First-principles data

Fe2ReWB2 (No. 31) / DFT-r2SCAN / enthalpy of formation: -0.25 eV/atom
VMgAgF6 (No. 74) / DFT-r2SCAN / enthalpy of formation: -2.97 eV/atom
Ba3W6P7 (Amm2) / DFT-r2SCAN / enthalpy of formation: -0.56 eV/atom
CaSnAs (Pnma) / DFT-r2SCAN / enthalpy of formation: -0.71 eV/atom